r2SCAN run on Cu2La3Mg (No. 123) finished: ε″ (interband, 0.5 eV) = 66, ε″ (interband, 0.75 eV) = 37, ε″ (interband, 1 eV) = 28, ε″ (interband, 1.25 eV) = 24, ε″ (interband, 1.5 eV) = 23, ε″ (interband, 2 eV) = 15
r2SCAN run on FeTi6Zn (No. 139) finished: ε″ (interband, 0.5 eV) = 69, ε″ (interband, 0.75 eV) = 59, ε″ (interband, 1 eV) = 43, ε″ (interband, 1.25 eV) = 36, ε″ (interband, 1.5 eV) = 28, ε″ (interband, 2 eV) = 20